DFT results

formula; symmetry; case; method; Weiss constant θ from linear-response Jij [K]
Fe2Mn5S8; Pm; transition: Curie; r²SCAN linear response; -1215
PtMn2Te3I2; P-3m1; transition: Néel; r²SCAN linear response; -952